Q: What does r2SCAN+rVV10 give for R3m InSe(0001) on R3m CsGeI3(11-20)?
A: The interface separation energy is 0.122 J/m2, the d_min (film–substrate) is 3.60 Å and the dipole potential step across the interface is 0.0752 eV.

Q: What does r2SCAN+rVV10 give for InGaSb₂(100) [zincblende (110)] covered by NbRuSb(110)?
A: The interface separation energy is 2.22 J/m2, the d_min (film–substrate) is 2.64 Å and the dipole potential step across the interface is -0.03 eV.

Q: What does r2SCAN+rVV10 give for strontium carbonate (101) covered by molybdenum disilicide (001) (remark: this method failed a lab check: work of separation)?
A: The interface separation energy is 0.53 J/m2.

Q: What does r2SCAN+rVV10 give for strontium molybdate (001) covered by titanium dioxide (112) (I4₁/amd)?
A: The interface separation energy is 1.31 J/m2, the d_min (film–substrate) is 2.19 Å and the dipole potential step across the interface is 1.43 eV.

Q: What does r2SCAN+rVV10 give for PtGeSe(010) covered by silver(100) (remark: this method failed a lab check: work of separation)?
A: The interface separation energy is 1.32 J/m2.

Q: What does r2SCAN+rVV10 give for lithium niobite (0001) covered by copper diselenide (010) (remark: this method failed a lab check: work of separation)?
A: The interface separation energy is 0.951 J/m2.

Task: estimate the r2SCAN+rVV10 result for Cs₂Se₃(110) covered by lead sulfide (111).
Answer: interface separation energy 0.368 J/m2, d_min (film–substrate) 3.07 Å and dipole potential step across the interface 0.528 eV

Task: estimate the r2SCAN+rVV10 result for Ba₂NF(101̄4) covered by nickel disilicide (110) (remark: this method failed a lab check: work of separation).
Answer: interface separation energy 1.82 J/m2

Q: What does r2SCAN+rVV10 give for yttrium tantalate (001) covered by dicalcium silicate (010)?
A: The interface separation energy is 1.44 J/m2, the d_min (film–substrate) is 2.20 Å and the dipole potential step across the interface is -1.04 eV.

Task: estimate the r2SCAN+rVV10 result for Fm-3m MgO(100) on R3m InSe(0001).
Answer: interface separation energy 0.30 J/m2, d_min (film–substrate) 3.22 Å and dipole potential step across the interface -0.26 eV

Q: What does r2SCAN+rVV10 give for RbNdS₂(101̄4) covered by scandium monogermanide (010) (remark: this method failed a lab check: work of separation)?
A: The interface separation energy is 0.75 J/m2.

Q: What does r2SCAN+rVV10 give for Cmcm Gd3NbO7(010) on I-4 Cu2ZnSnS4(001)?
A: The interface separation energy is 0.961 J/m2 and the d_min (film–substrate) is 1.67 Å.

Q: What does r2SCAN+rVV10 give for Fm-3m CaS(100) on Fm-3m Mg2Sn(111)?
A: The interface separation energy is 0.775 J/m2, the d_min (film–substrate) is 2.55 Å and the dipole potential step across the interface is -0.890 eV.

Task: estimate the r2SCAN+rVV10 result for gold(111) covered by Sc₃InN(110), fit 4.
Answer: interface separation energy 2.90 J/m2, d_min (film–substrate) 2.65 Å and contact potential difference Φ(Sc₃InN) − Φ(Au) -2.37 eV

Task: estimate the r2SCAN+rVV10 result for niobium disilicide (101̄0) covered by CuAu₃(100), fit 3.
Answer: interface separation energy 3.11 J/m2, d_min (film–substrate) 2.36 Å and contact potential difference Φ(CuAu₃) − Φ(NbSi₂) 1.35 eV

Q: What does r2SCAN+rVV10 give for P4/mcc TaTe4(100) on P6/mmm YSi2(11-20)?
A: The interface separation energy is 0.66 J/m2, the d_min (film–substrate) is 2.96 Å and the contact potential difference Φ(TaTe₄) − Φ(YSi₂) is 1.02 eV.

Q: What does r2SCAN+rVV10 give for Fm-3m NaCl(110) on P63/mmc InGaO3(11-20), fit 2?
A: The interface separation energy is 0.815 J/m2, the d_min (film–substrate) is 2.23 Å and the dipole potential step across the interface is -0.522 eV.

Task: estimate the r2SCAN+rVV10 result for cadmium diphosphide (100) covered by cubic gallium nitride (110).
Answer: interface separation energy 0.728 J/m2, d_min (film–substrate) 2.26 Å and dipole potential step across the interface 0.535 eV

Q: What does r2SCAN+rVV10 give for aluminum antimonide (110) covered by beryllium oxide (112̄0)?
A: The interface separation energy is 0.02 J/m2, the d_min (film–substrate) is 2.04 Å and the dipole potential step across the interface is -1.13 eV.

Q: What does r2SCAN+rVV10 give for terbium phosphate (100) covered by hexagonal niobium nitride (101̄0) (remark: this method failed a lab check: work of separation)?
A: The interface separation energy is 0.677 J/m2.

Task: estimate the r2SCAN+rVV10 result for P63/mmc Hf3Al3C5(0001) on Fm-3m TaN(100).
Answer: interface separation energy 2.28 J/m2, d_min (film–substrate) 1.87 Å and contact potential difference Φ(Hf₃Al₃C₅) − Φ(TaN) 0.00 eV

Q: What does r2SCAN+rVV10 give for I-42d ZnSiAs2(110) on F-43m GaAs(110)?
A: The interface separation energy is 1.71 J/m2, the d_min (film–substrate) is 2.39 Å and the dipole potential step across the interface is 0.104 eV.

Q: What does r2SCAN+rVV10 give for copper gallium sulfide (110) covered by InGaSb₂(100) [zincblende (110)]?
A: The interface separation energy is 0.568 J/m2, the d_min (film–substrate) is 2.57 Å and the dipole potential step across the interface is -0.671 eV.

Task: estimate the r2SCAN+rVV10 result for platinum ditelluride (0001) covered by hafnium dodecaboride (111).
Answer: interface separation energy 0.94 J/m2, d_min (film–substrate) 2.28 Å and contact potential difference Φ(HfB₁₂) − Φ(PtTe₂) 1.20 eV